DFT results

Formula	Space group	Case	Functional	Result
La2RhCuAs2O2	P-4m2	at 300 K	DFT-r2SCAN	frequency below which heat is carried (50%) 97 cm-1; frequency below which heat is carried (90%) 373 cm-1
TaZn2	P63/mmc	-	DFT-r2SCAN	vibrational free energy (50 K) 30 meV/atom; vibrational free energy (100 K) 27 meV/atom; vibrational free energy (200 K) 9 meV/atom; vibrational free energy (298 K) -20 meV/atom; vibrational free energy (600 K) -153 meV/atom; vibrational free energy (1000 K) -388 meV/atom